DFT results

At the MACE-MPA-0 (machine-learned potential) level, O₆Pb₂SnTa (P4/mmm) shows a cell volume V of 142.6 Å³, a number of formula units Z of 1 and a volume per atom of 14.26 Å³. At the r²SCAN+rVV10 level, iridarsenite (IrAs2) (P21/c) shows a cell volume V (12 atoms) of 209.8 Å³. According to DFT-r2SCAN, ThCr2Si2-type As₂LaNi₂ has a cell volume V of 173.5 Å³, a number of atoms in the cell of 10 and a volume per atom of 17.35 Å³. At the DFT-r2SCAN level, Li2US3 (C2/m) shows a cell volume V (Z = 4) of 482.9 Å³. According to SevenNet-l3i5 (machine-learned potential), N₂PU₂ (I4/mmm) has a cell volume V of 163.6 Å³ and a number of atoms in the cell of 10. At the WC level, CuAlO2 (R-3m) shows a cell volume V (hexagonal axes) of 110.5 Å³ and a number of formula units Z of 3. At the r²SCAN+rVV10 level, hP12-WB2 (P63/mmc) shows a cell volume V of 109.1 Å³ and a number of formula units Z of 4. According to DFT-r2SCAN, CoFePb (P6₃/mmc) has a cell volume V of 93.88 Å³ and a number of atoms in the cell of 6. At the PET-MAD-S 1.6+D3(BJ) (machine-learned potential) level, At₃P (R3̄) (remark: doubtful: it relaxed to a cell whose proportions differ from the given one's by over 8%) shows a cell volume V (hexagonal axes) of 1016 Å³ and a number of atoms in the cell of 24. At the SevenNet-0 (machine-learned potential) level, C₂SiTi (P6₃mc) shows a cell volume V of 92.77 Å³ and a number of atoms in the cell of 8. According to DFT-r2SCAN, N₄Y₅ (C2/m) has a cell volume V of 1796 Å³ and a number of atoms in the cell of 108. According to DFT-PBEsol, Sc3As2S (Immm) has a cell volume V of 226.9 Å³ and a number of atoms in the cell of 12. At the DFT-r2SCAN level, Ta3NbO8F4 (Pmm2) shows a cell volume V of 243.8 Å³ and a number of atoms in the cell of 16. According to DFT-PBEsol, RbTaBr3 (P63/mmc) has a cell volume V (10 atoms) of 290.2 Å³. At the DFT-r2SCAN level, Ir₅Ti₃ (Cmmm) shows a cell volume V (16 atoms) of 233.9 Å³. According to MACE-MPA-0 (machine-learned potential), fcc Ca (Fm3̄m) has a cell volume V (4 atoms) of 170.5 Å³ and a volume per atom of 42.62 Å³. According to DFT-r2SCAN, Ta3V2Mo3 (Immm) has a cell volume V (Z = 2) of 254.1 Å³. At the DFT-r2SCAN level, C₃Ga₃Hf₂Ta₄ (C2/c) shows a cell volume V of 706.1 Å³, a number of atoms in the cell of 48 and a volume per atom of 14.71 Å³. According to DFT-HSE06, F₃PdTl (Pm3̄m) has a cell volume V (5 atoms) of 79.31 Å³. According to rVV10, S₂SnTe₂Zr (P6̄m2) has a cell volume V (6 atoms) of 162.8 Å³. According to HSE06+D3(BJ), W3MoS7O (Pm) has a cell volume V (Z = 1) of 194.0 Å³. According to DFT-r2SCAN, AlGa₂In₂P₅ (R3m) has a cell volume V (hexagonal axes) of 673.8 Å³ and a number of formula units Z of 3. According to SevenNet-l3i5 (machine-learned potential), ordered MgHf₀.₅Zr₀.₅Si (P3̄m1) has a cell volume V of 109.2 Å³ and a number of atoms in the cell of 6. At the DFT-PBE level, B2 RuAl (Pm-3m) shows a cell volume V (2 atoms) of 27.19 Å³. At the PET-OMAD-S (machine-learned potential) level, TiW (Cmmm) shows a cell volume V of 62.48 Å³ and a number of atoms in the cell of 4. According to DFT-r2SCAN, Au₂O₄Sr₃ (P2₁/c) has a cell volume V (18 atoms) of 334.3 Å³. According to DFT-r2SCAN, S₂Zr (Fd3̄m) has a cell volume V (48 atoms) of 1146 Å³. According to DFT-r2SCAN, Ca₃O₈V₂ (C2/m) has a cell volume V (26 atoms) of 336.4 Å³ and a volume per atom of 12.94 Å³. According to DFT-r2SCAN, K₂O₈PbS₂ (R3̄m) has a cell volume V (hexagonal axes) of 544.8 Å³ and a number of atoms in the cell of 39. At the DFT-r2SCAN level, Ni₂Re₃V (P6̄2m) shows a cell volume V (Z = 1) of 78.90 Å³ and a volume per atom of 13.15 Å³. At the MACE-MPA-0 (machine-learned potential) level, AuCu₃Sb₂Sr (R3m) shows a cell volume V (hexagonal axes, 21 atoms) of 434.3 Å³. According to PET-MAD-S 1.6 (machine-learned potential), Br₄Cl₄CsFr₃ (Amm2) has a cell volume V (24 atoms) of 980.6 Å³ and a volume per atom of 40.86 Å³.